DFT results

At the DFT (r2SCAN) level, monoclinic MoTaNb2W4 (#12) shows a density of 15.04 g/cm³, a mean distance to the nearest neighbour of 2.766 Å, a lattice constant a of 5.549 Å, a lattice constant b of 9.117 Å, a lattice constant c of 5.540 Å and a β of the conventional cell of 109.3 °.